First-principles data

At the r2SCAN meta-GGA level, Ca2Ir7Pt2B6 (space group No. 21) shows a magnetic moment of 0.00 μB per formula unit.

At the r2SCAN meta-GGA level, Pd4In2S (space group No. 123) shows a total spin moment of 0.00 μB/formula unit.